Computed values

Crystal & Symmetry & Functional & Result \\
\hline
Sc$_2$RuFeO$_6$ & Pmm2, no. 25 & PBEsol & unit cell volume (10 atoms) 121.1 Å³ \\
W$_2$CoNi & Pmmm, no. 47 & r²SCAN & unit cell volume (Z = 1) 51.83 Å³ \\
Pt$_2$Ag$_3$ & R-3m, no. 166 & r²SCAN & unit cell volume (hexagonal axes, Z = 3) 242.9 Å³ \\
CoCr2Se4 & Fd-3m & r²SCAN & volume of the conventional unit cell 1141 Å³; number of atoms in the cell 56 \\
Na4Ag2Br5Cl & Cmmm & PET-OMat-S+D3(BJ) (machine-learned potential) & unit-cell volume 583.0 Å³; number of atoms in the cell 24 \\
CuHgPo2 & R-3m & r²SCAN+rVV10 & volume of the conventional unit cell (hexagonal axes) 311.3 Å³; number of formula units Z 3 \\
CuRu$_3$O$_{12}$ & R3c, no. 161 & r²SCAN+U & conventional cell volume (hexagonal axes, 96 atoms) 1787 Å³ \\
SnPtO4 & Cmmm & PBEsol & unit cell volume (Z = 2) 137.9 Å³ \\
YZrSb$_2$ & R-3m, no. 166 & LDA & cell volume (hexagonal axes) 307.0 Å³; number of formula units Z 3 \\
Ga3P2As & P3m1 & r²SCAN+D3(BJ) & volume of the conventional unit cell 124.6 Å³; number of formula units Z 1 \\
Ca3Ag8PbV16O48 & P422 & r²SCANh & volume of the unit cell (76 atoms) 1078 Å³ \\
K$_3$OsNb$_2$O$_9$ & Cmcm, no. 63 & r²SCAN & cell volume (60 atoms) 745.8 Å³ \\
mercuric fluoride (HgF$_2$) & P4$_2$/mnm, no. 136 & PBE+D4 & unit cell volume (Z = 2) 103.9 Å³; volume per atom 17.32 Å³ \\
ordered V$_2$Ga$_{2.5}$Al$_{0.5}$ & P4/m, no. 83 & r²SCAN & conventional cell volume 143.6 Å³; number of atoms in the cell 10 \\
Mg$_3$ZnSe$_4$ & P-43m, no. 215 & PBE & unit cell volume 208.5 Å³; number of formula units Z 1 \\
NaCl-type lithium iodide & - & PBE & volume of the conventional unit cell 221.2 Å³; number of formula units Z 4 \\
RbAg$_2$SnCl$_8$ & P-1, no. 2 & r²SCAN+rVV10 & unit cell volume (12 atoms) 312.0 Å³ \\
Sr2TmNbO6 & Imm2 & r²SCAN & conventional cell volume 284.4 Å³; number of atoms in the cell 20; volume per atom 14.22 Å³ \\
MgSc$_2$O$_4$ & I4/mmm, no. 139 & PBEsol & volume of the conventional unit cell (14 atoms) 150.4 Å³; volume per atom 10.74 Å³ \\
Ta2AsP & Imm2 & PBE & conventional cell volume 133.9 Å³; number of formula units Z 2 \\
cubic KTO & - & LAK & cell volume V 64.67 Å³; number of atoms in the cell 5; volume per atom 12.93 Å³ \\
RuCoSi$_2$ & P4/mmm, no. 123 & PBE & unit-cell volume (Z = 1) 47.26 Å³ \\
La$_3$MoW$_2$N$_6$ & C2/m, no. 12 & r²SCAN & unit cell volume (24 atoms) 346.3 Å³; volume per atom 14.43 Å³ \\
WTeO$_5$ & P2$_1$, no. 4 & r²SCAN+rVV10 & unit cell volume 191.8 Å³; number of atoms in the cell 14 \\
PtGaSi & P4/nmm, no. 129 & MACE-MPA-0 (machine-learned potential) & conventional cell volume 101.9 Å³; number of atoms in the cell 6 \\
zinc-blende germanium carbide & - & LDA & unit cell volume 93.75 Å³; number of atoms in the cell 8 \\
KB5O6(OH)4·2H2O & Aea2 & r²SCAN+rVV10 & cell volume V (Z = 4) 1070 Å³; volume per atom 10.29 Å³ \\
W$_2$MoPd & P4/mmm, no. 123 & PET-MAD-S 1.6 (machine-learned potential) & unit cell volume 62.32 Å³; number of formula units Z 1; volume per atom 15.58 Å³ \\
Ge3SSeTe & Cm & PET-OMAD-S (machine-learned potential) & unit cell volume 272.1 Å³; number of atoms in the cell 12 \\
magnesium metastannate (MgSnO$_3$) & R32, no. 155 & rigid-ion Morse (force field) & unit cell volume (hexagonal axes, 30 atoms) 340.7 Å³ \\
CsPt2S3 & R-3m & HSE06 & volume of the conventional unit cell (hexagonal axes, 36 atoms) 941.4 Å³ \\
WPt2Se4Te2 & C2/m & optPBE-vdW & unit-cell volume (18 atoms) 440.2 Å³; volume per atom 24.46 Å³ \\